We ran PBEsol, quasi-harmonic to first order, at constant pressure on Th3InN [Pm-3m, #221] and found that its C_p at 300 K (PBEsol) is 121.0 J/(mol K).
When H-phase Ti2AlN is calculated with PBEsol, quasi-harmonic to first order, at constant pressure, the C_p at 300 K (PBEsol) is 80.4 J/(mol K).
We ran a learned potential, quasi-harmonic to first order, at constant pressure, on a structure that the potential relaxed and DFT didn't on Ba2CoTeO6 [Fm-3m, #225] and found that its heat capacity at constant pressure at 300 K by a learned potential is 204 J/(mol K).
When trimolybdenum phosphide (Mo3P) [I-42m, #121] is calculated with PBEsol, quasi-harmonic to first order, at constant pressure, with the electrons' part, if any, the C_p at 300 K (PBEsol) is 92.8 J/(mol K).
When LiLa2PO6 [C2, #5] is calculated with a learned potential, harmonic, on a structure that the potential relaxed and DFT didn't, the upper-to-lower edge frequency ratio of the lowest phonon band gap (machine-learning potential, 1 if no gap) is 1.35, the vibrational zero-point energy calculated with a machine learning force field is 78.4 meV/atom and the vibrational entropy at 298 K from a machine-learning potential is 180 J/(mol K).
We ran DFT (PBEsol) on CaPbS2 [P4/mmm, #123] and found that its mean linear thermal expansivity at 300 K is 14.72 10⁻⁶/K, its Grüneisen γ(300 K) is 1.674, its heat capacity C_p at 300 K is 96.96 J/(mol K) and its S(298.15 K) is 145.52 J/(mol K).
We ran a learned potential, quasi-harmonic to first order, at constant pressure, on a structure that the potential relaxed and DFT didn't on ordered BSe0.5S0.5 [R-3m, #166] and found that its heat capacity at constant pressure at 300 K by a learned potential is 33.6 J/(mol K).
When AgPb3SbTe5 [R3m, #160] (temperature: 600) is calculated with self-consistent phonons (a learned potential corrected by r2SCAN+rVV10, on DFT's structure as the potential relaxed it when warm), the SCPH phonon free energy at 600 K using a machine-learned potential corrected to r2SCAN is -280.3 meV/atom, the S_vib (600 K, SCPH, r2SCAN-corrected MLIP) is 700 J/(mol K) and the temperature above which the structure is dynamically stable by SCPH with a machine-learning potential corrected to r2SCAN is 0.0 K.
We ran PBEsol, harmonic on Cs2LiScCl6 [Fm-3m, #225] and found that its edge ratio ν_high/ν_low of the lowest-frequency vibrational band gap calculated with PBEsol (1 if no gap opens) is 1.17, its PBEsol zero-point energy is 25.6 meV/atom, its vibrational contribution to the entropy at T = 298 K from DFT-PBEsol is 401 J/(mol K), its PBEsol harmonic phonon heat capacity C_V at 298 K is 238 J/(mol K) and its wavenumber of the octahedral tilting phonon calculated with the PBEsol functional (negative when imaginary) is 61 cm^-1.
When GaInAs2 [P-4m2] is calculated with DFT (PBEsol), the lowest zone-center optical phonon frequency (negative if imaginary) is 45.86 cm^-1, the mean linear thermal expansivity at 300 K is 5.947 10⁻⁶/K, the Grüneisen γ(300 K) is 0.705, the heat capacity C_p at 300 K is 94.64 J/(mol K) and the S(298.15 K) is 145.32 J/(mol K).
We ran PET-OMat, by thermodynamic integration on LuNi2Si2 [I4/mmm, #139] and found that its T_m (universal MLIP) is 1752 K, its uMLIP-predicted latent heat of melting is 165.5 kJ/mol and its solid-to-liquid volume change predicted by a foundation-model potential is 7.4 %.
We ran DFT (PBEsol) on Li3Ga2 [R-3m, #166] and found that its lowest zone-center optical phonon frequency (negative if imaginary) is 131.3 cm^-1, its mean linear thermal expansivity at 300 K is 27.30 10⁻⁶/K, its linear thermal expansivity normal to the c-axis at 300 K is 25.42 10⁻⁶/K, its linear thermal expansion coefficient parallel to the c axis at 300 K is 31.05 10⁻⁶/K, its Grüneisen γ(300 K) is 1.350 and its heat capacity C_p at 300 K is 113.80 J/(mol K).
When ordered K2Te0.25Se0.75 [Pm-3m, #221] is calculated with PET-OMAD-S (machine-learned potential), the mean linear thermal expansivity at 300 K is 36.09 10⁻⁶/K, the Grüneisen γ(300 K) is 1.689, the heat capacity C_p at 300 K is 77.40 J/(mol K) and the S(298.15 K) is 137.49 J/(mol K).
We ran PET-OMAD-S (machine-learned potential) on GaAl2P2As [I-4m2, #119] and found that its lowest zone-center optical phonon frequency (negative if imaginary) is 87.43 cm^-1, its mean linear thermal expansivity at 300 K is 3.636 10⁻⁶/K, its Grüneisen γ(300 K) is 0.488, its heat capacity C_p at 300 K is 130.02 J/(mol K) and its S(298.15 K) is 154.26 J/(mol K).
When KCu4In4 [I4/m] (element: K) is calculated with a learned potential, harmonic, at constant volume, on a structure that the potential relaxed and DFT didn't, the harmonic vibrational heat capacity at T = 298 K using a machine-learning force field (MLFF) is 217.8 J/(mol K).
We ran r2SCAN, harmonic on LiLuO2 [Pnma, #62] (element: Li) and found that its r2SCAN first phonon gap ω_top/ω_bottom (no gap = 1) is 1.05, its zero-point energy E_ZP from r2SCAN phonons is 64.1 meV/atom, its harmonic vibrational entropy at 298 K from r2SCAN is 77.6 J/(mol K), its r2SCAN Li-projected mean phonon frequency ⟨ω⟩ is 422 cm^-1, its average force constant of the Li atoms from the r2SCAN meta-GGA is 81 N/m and its r2SCAN rms vibrational amplitude of Li per Cartesian direction at 0 K is 0.0821 Å.